compound  symmetry  functional  remark  energy of mixing from Cs2SrSn2Se4 and Cs2SrSn2S4 in the C2/m structure [meV/atom]
Cs$_2$SrSn$_2$Se$_3$S  Cm, no. 8  LDA  doubtful: it includes the strain energy of another functional's geometry  3.430